Compound; Symmetry; Method; Remark; Result
monoclinic Bi3CoMn2S6; C2/m; DFT (r2SCAN); doubtful; "unit-cell volume 515.7 Å³; number of atoms in the cell 24"
LaCeY6Ag4; I4/mmm; DFT (PBEsol); -; "unit cell volume 612.5 Å³; number of formula units Z 2; volume per atom 25.52 Å³"
rhombohedral CuAgCl6; R-3; DFT-LDA; -; volume of the unit cell (hexagonal axes, 24 atoms) 483.4 Å³
rhombohedral Ni2Pd2Co3; R3m; DFT (PBE); -; "volume of the conventional unit cell (hexagonal axes, 21 atoms) 259.9 Å³; volume per atom 12.38 Å³"